Ti2ZnN (space group Cmcm) by revTPSS -> unit cell volume (Z = 4) 199.2 Å³
MoOs3 (space group No. 194) by DFT (r2SCAN) -> unit cell volume (Z = 2) 115.0 Å³, volume per atom 14.37 Å³
Lu3Pt2Ga9 (space group Imm2) by DFT (r2SCAN) -> unit cell volume (28 atoms) 506.0 Å³
Sc4InN3 (space group No. 194) by DFT (r2SCAN) -> unit cell volume 227.0 Å³, number of formula units Z 2, volume per atom 14.19 Å³
LaLuAl2O6 (space group P4/mmm) by DFT (PBE) -> unit cell volume 105.7 Å³, number of formula units Z 1
TiHf2NbO8 (space group Cmm2) by optB88-vdW -> unit cell volume (24 atoms) 289.1 Å³
K2Na2GeO4 (space group No. 12) by hybrid DFT (HSE06) -> unit cell volume 261.6 Å³, number of atoms in the cell 18, volume per atom 14.53 Å³
CsTeSeO6 (space group No. 74) by SevenNet-l3i5 (machine-learned potential) -> unit cell volume 536.5 Å³, number of formula units Z 4
SnPbGe3Si3 (space group No. 6) by PBEsol0 -> unit cell volume (8 atoms) 193.8 Å³
Si4BAsO12 (space group No. 1) by DFT (r2SCAN) -> unit cell volume (Z = 1) 211.7 Å³
LuRh3B2 (space group No. 191) by CHGNet 0.3.0 (machine-learned potential) -> unit cell volume 78.80 Å³, number of formula units Z 1
ScZrGa (space group No. 129) by SevenNet-l3i5 (machine-learned potential) (remark: doubtful: it relaxed to a cell whose proportions differ from the given one's by over 8%) -> unit cell volume (6 atoms) 125.0 Å³
MoSiC2 (space group P3m1) by DFT (PBE) -> unit cell volume (Z = 1) 46.93 Å³
YAlSi (space group No. 63) by PET-OMat-S (machine-learned potential) -> unit cell volume 236.5 Å³, number of atoms in the cell 12, volume per atom 19.71 Å³
C15 UOs2 by DFT (r2SCAN) -> unit cell volume 425.8 Å³, number of formula units Z 8, volume per atom 17.74 Å³
TiAgAl (space group No. 156) by DFT (PBE) -> unit cell volume (Z = 1) 50.81 Å³, volume per atom 16.94 Å³
NiPd2Be2 (space group No. 139) by DFT (r2SCAN) -> unit cell volume 109.3 Å³, number of formula units Z 2
cobalt disulfide (space group No. 205) by AM05 (remark: doubtful) -> unit cell volume 156.8 Å³, number of formula units Z 4, volume per atom 13.07 Å³
cubic calcium titanate by optB88-vdW -> unit cell volume (5 atoms) 58.24 Å³, volume per atom 11.65 Å³
Sr4Pd4Si (space group No. 86) by DFT (r2SCAN) -> unit cell volume (18 atoms) 480.8 Å³
MnCr2WO8 (space group No. 44) by r²SCAN+U -> unit cell volume 243.1 Å³, number of atoms in the cell 24
Ni4MgSi (space group No. 187) by DFT (PBE) -> unit cell volume 70.32 Å³, number of formula units Z 1, volume per atom 11.72 Å³
Rb9Ni8O17 (space group No. 1) by r²SCAN+U -> unit cell volume (34 atoms) 664.0 Å³
Pb3BiV3O12 (space group Cc) by BEEF-vdW -> unit cell volume 1350 Å³, number of atoms in the cell 76
B3GaSb4 (space group P3m1) by DFT (r2SCAN) -> unit cell volume (8 atoms) 163.5 Å³
Tl2PbI2Cl2 (space group Cm) by AM05 -> unit cell volume 576.7 Å³, number of formula units Z 2, volume per atom 41.19 Å³
Al5N2P2As (space group No. 44) by PET-OMat-S+D3(BJ) (machine-learned potential) -> unit cell volume 317.8 Å³, number of atoms in the cell 20
La2Mo2O7 (space group Pnnm) by r²SCAN+U -> unit cell volume (22 atoms) 294.6 Å³
TaWAl10 (space group P312) by DFT (r2SCAN) -> unit cell volume 186.0 Å³, number of formula units Z 1
LuCuO2 (space group No. 194) by DFT (r2SCAN) -> unit cell volume (8 atoms) 115.8 Å³
wolframite-type magnesium tungstate (space group No. 13) by r²SCANh -> unit cell volume (Z = 2) 130.2 Å³, volume per atom 10.85 Å³
Cd2ZnS2Te (space group No. 44) by MACE-MPA-0 (machine-learned potential) -> unit cell volume 327.5 Å³, number of formula units Z 2